Simulation summary

We ran revPBE0 on In2Ga2P2SbAs [P2] and found that its unit cell volume is 208.1 Å³ and its number of formula units Z is 1.